At the r2SCAN+rVV10 level, Ba₃Ca₃As₄P₂ in No. 189 shows a m_h* (ab plane) of 0.96 mₑ and a m*_h,∥c of 0.48 mₑ. At the DFT-r2SCAN level, Li3SrCrN3 in R-3 shows a m_h* (ab plane) of 3.6 mₑ and a m*_h,∥c of 2.0 mₑ. According to DFT-r2SCAN, Na2YPuO4 in P2/m has a hole effective mass along the b axis of 31 mₑ and a hole effective mass at 6° from the c axis of 34 mₑ. According to DFT-r2SCAN, yttrium scandium oxide (Y₃ScO₆) in No. 148 has a m_h* (ab plane) of 4.9 mₑ and a m*_h,∥c of 9.7 mₑ. According to r2SCAN+rVV10, C₄H₁₂N₂O₁₃Si₆ in No. 15 has a hole effective mass along the b axis of 6.7 mₑ and a valence-band hole effective mass at an angle of 6° to a of 14 mₑ. At the DFT-r2SCAN level, potassium strontium fluoride (K₂SrF₆) in No. 2 shows a hole mass m_h at 16 degrees from [1−11] of 3.0 mₑ and a hole mass m_h at 9 degrees from [111] of 22 mₑ. According to r2SCAN+U+rVV10, francium vanadium iodide (FrVI₃) in No. 194 has a m_h* (ab plane) of 7.9 mₑ and a m*_h,∥c of 2.7 mₑ. According to r2SCAN+U, manganese vanadium oxide (MnV₅O₁₂) in No. 5 has a valence-band hole effective mass at an angle of 6° to a of 1.5 mₑ, a hole effective mass along the b axis of 2.0 mₑ and a hole effective mass at 6 degrees from the direction perpendicular to the ab plane of 15 mₑ. At the r2SCAN+rVV10 level, silver indium aluminum telluride (Ag₂InAlTe₄) in No. 82 shows a m_h* (ab plane) of 0.67 mₑ and a m*_h,∥c of 0.52 mₑ. At the r2SCAN+rVV10 level, GaC₃NH₁₂ in No. 160 shows a m_h* (ab plane) of 3.0 mₑ and a m*_h,∥c of 3.3 mₑ. According to r2SCAN+rVV10, Cs2KNaSe2 in Ibam has a m*_h,∥c of 1.4 mₑ, a hole effective mass along a of 5.4 mₑ and a hole effective mass along the b axis of 11 mₑ. At the r2SCAN+rVV10 level, NpI2Br in C2/m shows a hole effective mass at 6° from the c axis of 0.71 mₑ, a m_h* (6° from a*) of 2.8 mₑ and a hole effective mass along the b axis of 3.7 mₑ. According to r2SCAN+rVV10, C₁₂H₈O₄Pb in No. 15 has a m_h* (9° from a*) of 4.6 mₑ, a hole effective mass along the b axis of 10 mₑ and a hole effective mass at 9° from the c axis of 13 mₑ. At the r2SCAN+rVV10 level, C₁₀H₆N₈ in No. 14 shows a hole effective mass along the b axis of 4.2 mₑ and a hole mass m_h at 10 degrees from [10−1] of 5.9 mₑ. At the r2SCAN+U level, potassium manganese aluminum oxide (KMn₃AlO₈) in No. 8 shows a hole effective mass along the b axis of 10 mₑ and a hole effective mass perpendicular to the ab plane of 15 mₑ. At the DFT-r2SCAN level, Ba₂(BO₃)Br in No. 164 shows a m_h* (ab plane) of 1.3 mₑ.